With DFT-HSE06, we obtain for an O vacancy defect in hafnium-silicon-nitrogen-oxygen glass (18.2 at.% Hf, 18.2 at.% Si, 18.2 at.% N and 45.5 at.% O) (mean over sites) (remark: this method missed its lab check in oxides; a learned potential made the glass; only 1 of 6 sites gave a value) a vertical charge transition level above the VBM, charge +2 to +1 of 4.18 eV, a vertical charge transition level below the CBM, charge +2 to +1 of 0.44 eV, a vertical charge transition level above the VBM, charge 0 to -1 of 4.58 eV and a vertical charge transition level below the CBM, charge 0 to -1 of 0.06 eV.
With DFT-HSE06, we obtain for substitutional P on the Si site in Si3N4 glass (mean over sites) (remark: this method missed its lab check in oxides; a learned potential made the glass; only 3 of 6 sites gave a value) a vertical charge transition level above the VBM, charge 0 to +1 of 0.71 eV, a vertical charge transition level below the CBM, charge 0 to +1 of 3.57 eV, a vertical charge transition level above the VBM, charge 0 to -1 of 3.69 eV, a vertical charge transition level below the CBM, charge 0 to -1 of 0.58 eV, a vertical charge transition level above the VBM, charge -1 to 0 of 0.73 eV and a vertical charge transition level below the CBM, charge -1 to 0 of 3.61 eV.
With DFT-HSE06, we obtain for substitutional Ga on the Zr site in zirconium-oxygen glass (33.3 at.% Zr and 66.7 at.% O) (mean over sites) (remark: this method missed its lab check; a learned potential made the glass) a vertical charge transition level above the VBM, charge 0 to -1 of 2.85 eV, a vertical charge transition level below the CBM, charge 0 to -1 of 2.36 eV, a vertical charge transition level above the VBM, charge -2 to -1 of 3.13 eV, a vertical charge transition level below the CBM, charge -2 to -1 of 2.09 eV, a vertical charge transition level above the VBM, charge -3 to -2 of 2.29 eV and a vertical charge transition level below the CBM, charge -3 to -2 of 2.93 eV.
Calculations on substitutional Ba on the Hf site in hafnium-silicon-oxygen glass (16.7 at.% Hf, 16.7 at.% Si and 66.7 at.% O) (mean over sites) with DFT-HSE06 (remark: this method missed its lab check; a learned potential made the glass; only 2 of 6 sites gave a value) yield a vertical charge transition level above the VBM, charge -2 to -1 of 0.65 eV and a vertical charge transition level below the CBM, charge -2 to -1 of 5.26 eV.
Calculations on substitutional Ir on the In site in indium-gallium-zinc-oxygen glass (14.3 at.% In, 14.3 at.% Ga, 14.3 at.% Zn and 57.1 at.% O) (mean over sites) with DFT-HSE06 (remark: this method missed its lab check; a learned potential made the glass) yield a vertical charge transition level above the VBM, charge +2 to +1 of 2.22 eV, a vertical charge transition level below the CBM, charge +2 to +1 of 0.47 eV, a vertical charge transition level above the VBM, charge +1 to +2 of 0.38 eV, a vertical charge transition level below the CBM, charge +1 to +2 of 2.31 eV, a vertical charge transition level above the VBM, charge 0 to +1 of 1.23 eV and a vertical charge transition level below the CBM, charge 0 to +1 of 1.46 eV.
With DFT-HSE06, we obtain for substitutional Ni on the Si site in lanthanum-silicon-oxygen glass (18.2 at.% La, 18.2 at.% Si and 63.6 at.% O) (mean over sites) (remark: this method missed its lab check; a learned potential made the glass) a vertical charge transition level above the VBM, charge -2 to -1 of 0.77 eV, a vertical charge transition level below the CBM, charge -2 to -1 of 5.06 eV, a vertical charge transition level above the VBM, charge -3 to -2 of 2.84 eV and a vertical charge transition level below the CBM, charge -3 to -2 of 2.99 eV.
With DFT-HSE06, we obtain for substitutional Nb on the Al site in aluminum-silicon-oxygen glass (25 at.% Al, 12.5 at.% Si and 62.5 at.% O) (mean over sites) (remark: this method missed its lab check; a learned potential made the glass; HSE06 spreads holes too much in silica) a vertical charge transition level above the VBM, charge 0 to +1 of 2.30 eV, a vertical charge transition level below the CBM, charge 0 to +1 of 3.44 eV, a vertical charge transition level above the VBM, charge -1 to 0 of 3.05 eV and a vertical charge transition level below the CBM, charge -1 to 0 of 2.68 eV.
Calculations on interstitial B in lanthanum-aluminum-oxygen glass (20 at.% La, 20 at.% Al and 60 at.% O) (mean over sites) with DFT-HSE06 (remark: this method missed its lab check; a learned potential made the glass; only 1 of 6 sites gave a value) yield a vertical charge transition level above the VBM, charge +2 to +1 of 5.09 eV and a vertical charge transition level below the CBM, charge +2 to +1 of 0.28 eV.
Calculations on an O self-interstitial in indium-oxygen glass (40 at.% In and 60 at.% O) (mean over sites) with DFT-HSE06 (remark: this method missed its lab check; a learned potential made the glass) yield a vertical charge transition level above the VBM, charge -2 to -1 of 0.27 eV and a vertical charge transition level below the CBM, charge -2 to -1 of 1.86 eV.
Calculations on an Al self-interstitial in aluminum-nitrogen-oxygen glass (42.9 at.% Al, 14.3 at.% N and 42.9 at.% O) (mean over sites) with DFT-HSE06 (remark: this method missed its lab check in oxides; a learned potential made the glass; only 3 of 6 sites gave a value) yield a vertical charge transition level above the VBM, charge +2 to +1 of 3.59 eV and a vertical charge transition level below the CBM, charge +2 to +1 of 0.83 eV.
Calculations on substitutional Te on the Ta site in tantalum-oxygen glass (28.6 at.% Ta and 71.4 at.% O) (mean over sites) with DFT-HSE06 (remark: this method missed its lab check; a learned potential made the glass) yield a vertical charge transition level above the VBM, charge -1 to 0 of 0.58 eV and a vertical charge transition level below the CBM, charge -1 to 0 of 4.31 eV.